First-principles data

Compound	Space group	Functional	Static k value
Al2InN3	P-3m1	DFT (PBEsol)	25